Crystal & Symmetry & Theory & Remark & Result \\
\hline
Br₇GePtSm & C2/m & r2SCAN+rVV10 & - & unit cell volume (160 atoms) 4814 Å³ \\
Au₂InSbSn₂ & P4̄m2 & DFT-r2SCAN & - & unit cell volume 151.6 Å³; number of formula units Z 1; volume per atom 25.27 Å³ \\
MgO₆Ta₂ & Imm2 & DFT-PBEsol & - & unit cell volume 217.1 Å³; number of formula units Z 2 \\
Ce4OsIr & C2/c & r2SCAN+rVV10 & - & unit cell volume (Z = 4) 590.2 Å³ \\
AgAuCd2Ga2Te6 & P1 & DFT-HSE06 & - & unit cell volume 385.0 Å³; number of formula units Z 1; volume per atom 32.09 Å³ \\
Co₃Ge₅Pr₂ & Ibam & DFT-r2SCAN & - & unit cell volume 685.2 Å³; number of atoms in the cell 40 \\
Si₈Ti₃V & C222 & DFT-PBEsol & - & unit cell volume 322.5 Å³; number of formula units Z 2 \\
HfO₈SiSnTi & I4̄m2 & DFT-PBEsol & - & unit cell volume 271.2 Å³; number of formula units Z 2 \\
2H-S₂Ta & P6₃/mmc & HSE06+D3(BJ) & - & unit cell volume 107.7 Å³; number of formula units Z 2 \\
Hf₂SSe₅Zr & Cm & DFT-r2SCAN & - & unit cell volume (18 atoms) 454.8 Å³ \\
Fe₅O₁₂Sc₃ & P1 & DFT-r2SCAN & - & unit cell volume (20 atoms) 213.6 Å³; volume per atom 10.68 Å³ \\
Ca₂Pt₃Sn & R3̄m & DFT-r2SCAN & - & unit cell volume (hexagonal axes, Z = 3) 358.6 Å³ \\
Si₉Sn & P2₁ & DFT-r2SCAN & - & unit cell volume 426.8 Å³; number of formula units Z 2 \\
AuCuGe & F4̄3m & DFT-r2SCAN & - & unit cell volume 213.0 Å³; number of atoms in the cell 12; volume per atom 17.75 Å³ \\
Tl2S & R3 & LAK & it relaxed far from the starting structure & unit cell volume (hexagonal axes, 81 atoms) 2841 Å³ \\
Al₅CuY₃ & P6̄2m & DFT-PBEsol & - & unit cell volume 178.4 Å³; number of formula units Z 1 \\
SrMgSi & P4/nmm & DFT-r2SCAN & - & unit cell volume (6 atoms) 155.0 Å³ \\
U4Re7Si6 & Im-3m & DFT-r2SCAN & - & unit cell volume 556.2 Å³; number of formula units Z 2 \\
B₂NP & I4̄2d & DFT-PBEsol & - & unit cell volume (16 atoms) 136.0 Å³ \\
4H-Ag & P63/mmc & DFT-PBE & - & unit cell volume 71.36 Å³; number of atoms in the cell 4 \\
Br₆CsGe₂Rb & Pm & DFT-PBEsol & - & unit cell volume (10 atoms) 355.0 Å³ \\
AgAlMgTe₄Zn & I4̄ & DFT-r2SCAN & - & unit cell volume 494.6 Å³; number of atoms in the cell 16 \\
galena (PbS) & Fm3̄m & DFT (LDA) & - & unit cell volume (Z = 4) 198.9 Å³ \\
Ag₄S₃Se & Pm & r2SCAN-L & - & unit cell volume 163.0 Å³; number of formula units Z 1 \\